DFT results

compound; space group; functional; difference between the lowest direct and fundamental band gaps (E_dir − Eg) in DD-r2SCANH [eV]
Ba2CO4; No. 62; DD-r2SCANH with spin-orbit coupling; 0.02
mercury beryllium telluride Hg3BeTe4; No. 215; DD-r2SCANH with spin-orbit coupling; 0.00
cesium copper zirconium sulfide CsCuZrS3; No. 63; DD-r2SCANH with spin-orbit coupling; 0.00
PbGeF6; R-3; DD-r2SCANH with spin-orbit coupling; 0.32